{"compound": "Nb3Mo2Rh", "space_group": "Cmmm", "method": "DFT (r2SCAN)", "unit-cell volume (24 atoms) [Å³]": 394.3, "volume per atom [Å³]": 16.43}
{"compound": "Ti3Cu2Al4", "space_group": "C2/m", "method": "DFT (r2SCAN)", "volume of the conventional unit cell [Å³]": 269.6, "number of atoms in the cell": 18, "volume per atom [Å³]": 14.98}
{"compound": "Cl1 Ho1 O4 Sb2", "space_group": "P4/mmm", "method": "SevenNet-0 (machine-learned potential)", "unit-cell volume [Å³]": 127.5, "number of formula units Z": 1, "volume per atom [Å³]": 15.93}
{"compound": "ordered Al₀.₈In₀.₂As₀.₆Sb₀.₄", "space_group": "Cm", "method": "PBEsol+D3(BJ)", "volume of the unit cell [Å³]": 519.7, "number of atoms in the cell": 20}
{"compound": "F6 Ge1 Hf1", "space_group": "Fm-3m", "method": "r²SCAN0", "unit-cell volume [Å³]": 606.1, "number of atoms in the cell": 32}
{"compound": "C1 Si1", "space_group": "P-6m2", "method": "DFT-PBE", "cell volume [Å³]": 44.31, "number of formula units Z": 2, "volume per atom [Å³]": 11.08}
{"compound": "Hf3 S4 Se4 Ti1", "space_group": "Cm", "method": "r²SCAN+rVV10", "volume of the conventional unit cell [Å³]": 556.2, "number of formula units Z": 2, "volume per atom [Å³]": 23.17}
{"compound": "stannite Ag₂ZnGeSe₄", "method": "DFT (r2SCAN)", "cell volume V (16 atoms) [Å³]": 397.2, "volume per atom [Å³]": 24.83}